Computed values

Q: What does r2SCAN give for Zr10WSb5 in I422?
A: The D(EF) is 0.77 per eV per atom.

Task: estimate the r2SCAN result for Mg2Au6Ga in No. 136.
Answer: D(EF) 0.22 per eV per atom

Q: What does r2SCAN give for Sr3InGa3 in C2/m?
A: The D(EF) is 0.55 per eV per atom.

Q: What does r2SCAN give for MnIr4Al5 in No. 123?
A: The D(EF) is 0.18 per eV per atom.

Q: What does r2SCAN+rVV10 give for Ra5GeBr5 in C2/m?
A: The D(EF) is 0.35 per eV per atom.

Task: estimate the r2SCAN result for La2YSn in No. 123.
Answer: D(EF) 1.03 per eV per atom

Task: estimate the r2SCAN result for Zr5TiIn3 in No. 193.
Answer: D(EF) 0.83 per eV per atom

Q: What does r2SCAN+rVV10 give for ordered AgTe0.5Se0.5 in No. 1?
A: The D(EF) is 0.53 per eV per atom.